Simulation summary

Sn2SSe3 (space group P21/m) | PBE+D3(BJ) | volume of the unit cell: 299.1 Å³ | number of atoms in the cell: 12
Al₃N₂P (space group P3m1) | r2SCAN-L | volume of the unit cell: 158.1 Å³ | number of formula units Z: 2 | volume per atom: 13.18 Å³
anti-CdI2-type dititanium monoxide (space group P3̄m1) | r2SCAN+rVV10 | volume of the unit cell: 36.06 Å³ | number of formula units Z: 1
HfZr4C4 (space group C2/m) | r2SCAN | volume of the unit cell: 259.9 Å³ | number of formula units Z: 2
Th2S3 (space group Pnma) | revPBE | volume of the unit cell (20 atoms): 474.0 Å³
Cd₃Cu₂O₅ (space group Immm) | r2SCAN | volume of the unit cell: 237.9 Å³ | number of atoms in the cell: 20
sphalerite-type cadmium(II) selenide | PBE+D3 | volume of the unit cell: 230.7 Å³ | number of atoms in the cell: 8 | volume per atom: 28.83 Å³
NaLiBe₂F₆ (space group C2/c) | PBE | volume of the unit cell: 421.6 Å³ | number of atoms in the cell: 40
gold | r2SCAN | volume of the unit cell: 70.26 Å³ | number of atoms in the cell: 4 | volume per atom: 17.56 Å³
ZnAlB₄ (space group P6/mmm) | MACE-MPA-0 (machine-learned potential) | volume of the unit cell (6 atoms): 52.12 Å³ | volume per atom: 8.687 Å³
Cr₃MoO₁₂ (space group P4mm) | PET-MAD-S 1.6 (machine-learned potential) | volume of the unit cell: 222.5 Å³ | number of formula units Z: 1
Pb₂HfRuO₆ (space group C2/m) | MACE-MPA-0 (machine-learned potential) | volume of the unit cell: 269.7 Å³ | number of formula units Z: 2